Simulation summary

- WTiN (P3m1): rVV10 volume of the unit cell (Z = 1) 37.38 Å³
- Cd2Mg2STe3 (Cm): PBEsol unit cell volume (16 atoms) 494.2 Å³
- AcBiTiO6 (P-31c): r²SCAN unit cell volume (Z = 2) 269.5 Å³
- C13H14O6 (P-1): r2SCAN+rVV10 unit-cell volume 596.6 Å³, number of formula units Z 2
- OsSeS (R3): r²SCAN unit cell volume (hexagonal axes) 588.2 Å³, number of atoms in the cell 36
- Zr2AuAl3 (R-3m): r2SCAN+SOC conventional cell volume (hexagonal axes) 317.0 Å³, number of formula units Z 3, volume per atom 17.61 Å³
- Y6Co2Al (Immm): r²SCAN unit-cell volume (Z = 4) 906.5 Å³
- NdB6 (Pm-3m): rVV10 cell volume 70.98 Å³, number of atoms in the cell 7
- CsBF4 (F-43m): PBE unit cell volume 490.8 Å³, number of atoms in the cell 24
- MnCaCs2F6 (P4/mmm): PBE+U unit cell volume 181.0 Å³, number of atoms in the cell 10
- TlTe (I4/mcm): PBE cell volume V (Z = 8) 562.3 Å³
- TiBaP2 (R-3m): r2SCAN+SOC conventional cell volume (hexagonal axes) 273.4 Å³, number of atoms in the cell 12, volume per atom 22.79 Å³
- ScEuSi2O7 (C2): r²SCAN unit cell volume (22 atoms) 272.4 Å³
- Zn2Pt2NiSr5 (Cmcm): r²SCAN unit cell volume 1124 Å³, number of formula units Z 4, volume per atom 28.11 Å³
- CuScO2 (C2/m): HSE06 unit-cell volume (Z = 2) 102.9 Å³, volume per atom 12.86 Å³
- Ru2CaSi (Pmma): r²SCAN volume of the unit cell (Z = 2) 148.1 Å³
- HfTiZrS3Se3 (R3): rev-vdW-DF2 cell volume (hexagonal axes, 27 atoms) 606.5 Å³, volume per atom 22.46 Å³
- ZnCaTeSO8 (P3m1): PBEsol unit cell volume (12 atoms) 168.5 Å³, volume per atom 14.04 Å³
- Zr2NbTe6 (C2/m): PET-OMat-S (machine-learned potential) volume of the conventional unit cell (Z = 2) 554.7 Å³, volume per atom 30.82 Å³
- Ga6AuLa (P4/mmm): r²SCAN volume of the unit cell 157.4 Å³, number of formula units Z 1
- MoSi2-type AlAu2 (I4/mmm): PBEsol unit cell volume (6 atoms) 96.72 Å³
- Ba2GeSiP4 (Pbca): r²SCAN cell volume (64 atoms) 1624 Å³, volume per atom 25.38 Å³
- Pd2LuNaF8 (I422): r²SCAN unit-cell volume (24 atoms) 309.8 Å³
- CrPt4Pd (Pmmm): r²SCAN unit-cell volume 89.64 Å³, number of atoms in the cell 6
- zinc-blende BeSe (F-43m): PET-OMat-S+D3(BJ) (machine-learned potential) cell volume V (Z = 4) 133.4 Å³, volume per atom 16.68 Å³
- NiPdGe (P21/m): r²SCAN unit cell volume (Z = 2) 80.97 Å³, volume per atom 13.49 Å³
- Ga3AgTi2 (Imm2): r²SCAN unit cell volume (12 atoms) 190.7 Å³
- BiCuS2 (Amm2): PBEsol cell volume V (Z = 2) 156.5 Å³, volume per atom 19.56 Å³
- V2LiBr6 (P-31m): r2SCAN+U+rVV10 volume of the conventional unit cell 222.8 Å³, number of atoms in the cell 9
- Si-I: LDA volume of the unit cell 157.5 Å³, number of atoms in the cell 8
- CuPt4La2P3 (P-4m2): r²SCAN unit cell volume (Z = 1) 179.2 Å³
- SnZrSe3 (P21/m): rev-vdW-DF2 unit-cell volume 274.8 Å³, number of formula units Z 2